First-principles data

InGa2TeSe2 [P3m1, trigonal], biaxial ε∥ = +2.4%, (0001) plane by r2SCAN+D3(BJ) -> lowest ω_opt(Γ) (< 0 if imaginary) 15.64 cm⁻¹
Cr2Fe [Cmcm] by PET-OMat-S (machine-learned potential) -> lowest ω_opt(Γ) (< 0 if imaginary) 157.2 cm⁻¹
MgPtPd4 [Cmmm, orthorhombic] by EAM (force field) -> lowest ω_opt(Γ) (< 0 if imaginary) 92.68 cm⁻¹
Rb4PbP2 [R-3m, rhombohedral] by LDA -> lowest ω_opt(Γ) (< 0 if imaginary) -136.0 cm⁻¹